First-principles data

Within PET-OMAD-S (machine-learned potential), TaWMoN$_{3}$ [P-6m2] is found to have a volume of the conventional unit cell (12 atoms) of 122.6 Å³.
Tl2Pb6Te7 [Fm-3m] was studied in r2SCAN+rVV10, where its volume of the conventional unit cell equals 2096 Å³, its number of formula units Z equals 4 and its volume per atom equals 34.93 Å³.
Within PET-MAD-S 1.6 (machine-learned potential), Ca2PtO4 [Imma] is found to have a volume of the conventional unit cell (28 atoms) of 394.6 Å³.
Zr$_{3}$Pt$_{2}$AuAl$_{3}$ [P-62m] was studied in PET-MAD-S 1.6 (machine-learned potential) (remark: doubtful: it relaxed to a cell whose proportions differ from the given one's by over 8%), where its volume of the conventional unit cell equals 162.2 Å³, its number of formula units Z equals 1 and its volume per atom equals 18.02 Å³.
AgThNSe [P4/nmm] was studied in r2SCAN meta-GGA, where its volume of the conventional unit cell equals 159.9 Å³ and its number of atoms in the cell equals 8.
Na$_{2}$CaGeCl$_{6}$ [R3] was studied in DFT (PBEsol), where its volume of the conventional unit cell (hexagonal axes, 30 atoms) equals 758.7 Å³.
Within r2SCAN+rVV10, C$_{8}$H$_{24}$N$_{4}$P$_{4}$ [I4$_{1}$/a] is found to have a volume of the conventional unit cell (160 atoms) of 1506 Å³.
Within rigid-ion Morse (force field), Ba$_{2}$ZrTiO$_{6}$ [Amm2] (remark: doubtful) is found to have a volume of the conventional unit cell of 277.0 Å³ and a number of atoms in the cell of 20.
CoCuGa$_{2}$ [Fm-3m] was studied in PET-OMat-S (machine-learned potential), where its volume of the conventional unit cell (16 atoms) equals 204.7 Å³.
PdAl$_{2}$ [Fm-3m] was studied in PET-MAD-S 1.6 (machine-learned potential), where its volume of the conventional unit cell equals 207.2 Å³, its number of formula units Z equals 4 and its volume per atom equals 17.26 Å³.
Within LAK, Ti$_{2}$GaSb$_{3}$ [P-4m2] is found to have a volume of the conventional unit cell (6 atoms) of 126.1 Å³ and a volume per atom of 21.02 Å³.
PtAuPdCu$_{3}$ [I4/mmm] was studied in r2SCAN meta-GGA, where its volume of the conventional unit cell (Z = 4) equals 329.6 Å³.
LaPd4Ag [Cmmm] was studied in r2SCAN meta-GGA, where its volume of the conventional unit cell equals 226.9 Å³ and its number of atoms in the cell equals 12.
Within DFT (PBEsol), ScCl$_{3}$ [P6$_{3}$/m] is found to have a volume of the conventional unit cell of 217.9 Å³, a number of atoms in the cell of 8 and a volume per atom of 27.24 Å³.
Within r2SCAN meta-GGA, Hf4C3N [Cmmm] is found to have a volume of the conventional unit cell of 196.4 Å³ and a number of atoms in the cell of 16.
Within rMS-RPBEl, Zn$_{2}$InN [P6$_{3}$/mmc] is found to have a volume of the conventional unit cell of 124.2 Å³ and a number of formula units Z of 2.